Calculated properties

Compound  Symmetry  Case  Method  Remark  Result
MgAl2S4  R-3m  Va_Al  r2SCAN+rVV10 with HSE06 band edges  further charges may be stable  unpaired electron number in the q = +1 state 0.00; unpaired electron number in the q = 0 state 1; unpaired electron number in the q = -1 state 0.00; unpaired electron number in the q = -3 state 0.00
CdGa4P4S  R3m  Co_Ga, at (0, 0, 0.2), Wyckoff 3a  r2SCAN with HSE06 band edges  further charges may be stable  unpaired electron number in the q = +1 state 1; unpaired electron number in the q = -1 state 3; unpaired electron number in the q = -2 state 2